Computed values

At the r2SCAN level, the (01-15) surface of Sc3Te2Se (R-3m) shows a surface energy per unit area of 0.7 J m-2. According to PBEsol, ZnAl(110) (P4/mmm) (slab thickness = 7.9 Å) has a surface energy per unit area of 1.0 J m-2. At the r2SCAN level, Ca₃Zn₂Sn₄(001) (C2/m) (top layer ZnSn, then Ca) shows a surface energy per unit area of 0.8 J m-2. At the r2SCAN level, Cs₂GaH₃P₄O₁₄(001) (P2₁/c) (top layer O, then H) shows a surface energy per unit area of 0.3 J m-2. According to r2SCAN+rVV10, the (100) face of actinium(III) iodide (AcI₃) (P2₁/m) has a surface energy per unit area of 0.1 J m-2. According to r2SCAN, the (100) surface of BaAu3Ge (P4/nmm) (ending in half a plane of BaAuGe over 2 Au) has a surface energy per unit area of 0.6 J m-2. At the PBEsol level, TiNi₂Cu(001) (Pmmn) (slab thickness = 13.1 Å) shows a surface energy per unit area of 2.3 J m-2. According to r2SCAN+SOC, the (001) surface of AgAl8 (I4/mmm) (8.0 Å film) has a surface energy per unit area of 1.1 J m-2. At the r2SCAN level, BaSrNdSbO₆(210) (F4̄3m) (remark: may be polar) shows a surface energy per unit area of 1.2 J m-2. According to r2SCAN, Cr₂VS₄(201̄) (C2/m) (top layer S, then Cr) has a surface energy per unit area of 0.5 J m-2. According to r2SCAN+rVV10, Hf₆N₅(110) (C2/m) (slab thickness = 13.7 Å) (remark: doubtful: it includes the strain energy of another functional's geometry) has a surface energy per unit area of 2.7 J m-2. According to r2SCAN+U, CsVF₄(010) (P2/c) (top layer Cs, then Cs and 4 F) has a surface energy per unit area of 0.4 J m-2. According to HSE06, Rb₂TeO₂F₄(110) (C2/m) (slab thickness = 5.2 Å) has a surface energy per unit area of 0.2 J m-2. According to PET-OMAD-S (machine-learned potential), MoRu₆Al₅(001) (Immm) (slab thickness = 12.7 Å) has a surface energy per unit area of 2.4 J m-2. According to PBEsol, SrRhNiGa₂(100) (I4̄m2) (slab thickness = 6.2 Å) has a surface energy per unit area of 1.3 J m-2. At the r2SCAN level, CoScCrO₄(110) (Imma) shows a surface energy per unit area of 1.3 J m-2. At the r2SCAN+rVV10 level, BaCdPo₂(111) (Pnma) shows a surface energy per unit area of 0.5 J m-2. At the r2SCAN level, ScPtZn(130) (Cmcm) (top layer Pt, then Sc) shows a surface energy per unit area of 1.3 J m-2. According to r2SCAN, In₂Ga₂N₃As(112̄0) (P3m1) (slab thickness = 5.3 Å) has a surface energy per unit area of 1.0 J m-2. According to r2SCAN, Hf₃₂O₁₅N₃₂(111̄) (P1) has a surface energy per unit area of 1.5 J m-2. At the HSE06 level, the (100) surface of WNi3 (I4/mmm) (7.1 Å film) (remark: doubtful: it includes the strain energy of another functional's geometry) shows a surface energy per unit area of 2.8 J m-2. According to r2SCAN, ZrCo₂Si₂(103) (I4/mmm) (top layer Co, then Si) has a surface energy per unit area of 2.2 J m-2. At the vdW-DF3-opt2 level, SrTiN₂(100) (P4/nmm) (slab thickness = 13.5 Å) (remark: doubtful: it includes the strain energy of another functional's geometry) shows a surface energy per unit area of 1.4 J m-2. At the r2SCAN+rVV10 level, the (10-11) surface of palmierite-type Ba3Nb2O8 (R-3m) shows a surface energy per unit area of 0.8 J m-2. At the r2SCAN level, the (101̄) face of tristrontium aluminate (Sr₃Al₂O₆) (P2₁) shows a surface energy per unit area of 1.0 J m-2. According to r2SCAN+rVV10, CuInTeS(102) (I2₁2₁2₁) has a surface energy per unit area of 0.5 J m-2. According to PET-OMat-S (machine-learned potential), La₂Ni₂Ga(100) (P4/mbm) (slab thickness = 10.8 Å) has a surface energy per unit area of 0.9 J m-2. At the r2SCAN+rVV10 level, Ba₅CaTe₆(101̄) (C2/m) (top layer Te, then Ba₅CaTe₄) shows a surface energy per unit area of 0.4 J m-2. At the r2SCAN level, the (11-20) surface of LuTlPo2 (R-3m) (13.2 Å film) shows a surface energy per unit area of 0.4 J m-2. According to r2SCAN, the (010) surface of PuMoB4 (Pbam) (ending in 2 B over Pu) has a surface energy per unit area of 2.5 J m-2. At the r2SCAN level, the (121) face of trigermanium tetranitride (Ge₃N₄) (Imma) shows a surface energy per unit area of 1.8 J m-2. At the r2SCAN level, the (310) surface of Ti3P (P42/n) shows a surface energy per unit area of 2.1 J m-2.